Calculated properties

Calculations on Mo2Al3Si (space group C2) with DFT-r2SCAN yield a unit-cell volume (Z = 2) of 175.7 Å³.
Calculations on HgZn4S2Te3 (space group R3m) with DFT-PBEsol yield a unit cell volume (hexagonal axes) of 764.2 Å³ and a number of formula units Z of 3.
Calculations on Y2Zr2GeSi (space group P4mm) with PET-OMat-S (machine-learned potential) yield a unit cell volume of 137.5 Å³ and a number of formula units Z of 1.
With r2SCAN+rVV10, we obtain for Tl3BiCl6 (space group P21/c) a volume of the unit cell (20 atoms) of 620.0 Å³.
Calculations on Ga2InB3AsSb5 (space group Pmm2) with PET-OMAD-S (machine-learned potential) yield a unit-cell volume (Z = 1) of 271.7 Å³.
With PET-OMAD-S (machine-learned potential), we obtain for BaCaTi2O6 (space group Fm-3m) a unit cell volume (40 atoms) of 479.0 Å³.
With PET-OMat-S (machine-learned potential), we obtain for CuSe2 (space group Pnnm) a volume of the conventional unit cell (6 atoms) of 119.2 Å³.
Calculations on Cd4ZnS3Se2 (space group R3m) with TM yield a unit cell volume (hexagonal axes, 30 atoms) of 756.5 Å³.
With r2SCAN+D3(BJ), we obtain for WMoSe3Te (space group P3m1) a cell volume V of 259.9 Å³ and a number of formula units Z of 2.
Calculations on GaAl4As4Sb (space group Imm2) with GFN1-xTB (tight binding) yield a unit cell volume (20 atoms) of 457.2 Å³.
With PET-OMAD-S (machine-learned potential), we obtain for Cu2As2S3TeSe2 (space group Cm) a volume of the unit cell (20 atoms) of 463.4 Å³.
Calculations on BiCo2GaO5 (space group P1) with r2SCAN+U+rVV10 yield a unit cell volume of 866.9 Å³ and a number of formula units Z of 8.